DFT results

Compound	Space group	Functional	Remark	Result
Ni7PdGe4	P-3m1	SevenNet-0 (machine-learned potential)	-	cell volume 148.3 Å³; number of formula units Z 1
NiCo3Ta4	Amm2	hybrid DFT (HSE06)	-	cell volume 223.5 Å³; number of atoms in the cell 16
SrPt	Fm-3m	DFT (r2SCAN)	-	cell volume (Z = 4) 228.5 Å³; volume per atom 28.56 Å³
LiPbPuBr6	P-31c	r²SCAN+rVV10	-	cell volume 572.6 Å³; number of atoms in the cell 18; volume per atom 31.81 Å³
SnPb7Se8	Fm-3m	DFT (PBEsol)	-	cell volume (Z = 4) 1801 Å³
Pd4Co	I4/m	DFT (r2SCAN)	-	cell volume (Z = 2) 144.4 Å³
Y4C2F	Imma	DFT (r2SCAN)	-	cell volume 531.4 Å³; number of atoms in the cell 28
NbPtAl	Cmcm	DFT (r2SCAN)	-	cell volume (24 atoms) 377.0 Å³
Ni2Ir	P-3m1	DFT (r2SCAN)	-	cell volume (3 atoms) 36.54 Å³
MnTlF6	R-3	PET-OMat-S (machine-learned potential)	-	cell volume (hexagonal axes) 371.8 Å³; number of formula units Z 3
Ni5PdPt3Fe3	Pm	PET-OMat-S (machine-learned potential)	-	cell volume (12 atoms) 153.9 Å³
BiLi2SbO6	P4/m	PET-OMat-S (machine-learned potential)	-	cell volume 124.8 Å³; number of atoms in the cell 10
CsSi3P2	Cmc21	r²SCAN+rVV10	-	cell volume (Z = 8) 1164 Å³
Ti2Ba3Te6	I4/mmm	hybrid DFT (HSE06)	-	cell volume (Z = 2) 819.1 Å³
tetragonal perovskite TiPbO3	-	DFT (PBEsol)	doubtful: it relaxed to a cell whose proportions differ from the given one's by over 8%	cell volume (5 atoms) 63.38 Å³
Ge4SiSb3	R3m	optB86b-vdW	-	cell volume (hexagonal axes, 72 atoms) 1970 Å³